1. LaCu₃Ni₄O₁₂ in Im-3, no. 204: r2SCAN+U EFG asymmetry parameter η at the Ni site 0.00, modulus of the nickel nuclear quadrupole coupling e²Qq/h 5.21 MHz, max. NQR freq. (Ni) 2.60 MHz, O-site Vzz -14.2 ×10²¹ V/m², EFG asymmetry parameter η at the O site 0.11, modulus of the oxygen nuclear quadrupole coupling e²Qq/h 8.82 MHz
2. HfPt₉Ga₂ in P4/mmm, no. 123: r2SCAN EFG asymmetry parameter η at the Hf site 0.00, Ga-site Vzz 0.15 ×10²¹ V/m², EFG asymmetry parameter η at the Ga site 0.00
3. normal spinel Mg₂TiO₄: r2SCAN EFG asymmetry parameter η at the O site 0.00, modulus of the oxygen nuclear quadrupole coupling e²Qq/h 1.52 MHz, max. NQR freq. (O) 0.455 MHz
4. Sc₃HfIr₄ in I4/mmm, no. 139: r2SCAN EFG asymmetry parameter η at the Hf site 0.00